When La4IrCu3 in Pmm2 is calculated with r2SCAN meta-GGA, the orbital-resolved DOS at EF for La 5d (eV⁻¹ per La atom) is 1.04, the orbital-resolved DOS at EF for La 4f (eV⁻¹ per La atom) is 0.099, the orbital-resolved DOS at EF for Ir 5d (eV⁻¹ per Ir atom) is 0.25 and the orbital-resolved DOS at EF for Cu 3d (eV⁻¹ per Cu atom) is 0.075.
We ran r2SCAN meta-GGA on monoclinic SnSc4O in C2/c and found that its shear modulus is 42.1 GPa, its Young's modulus (Y) is 108 GPa, its Poisson's ratio ν is 0.28, its theoretical density is 4.49 g/cm3, its K is 78.0 GPa and its universal anisotropic index is 1.1.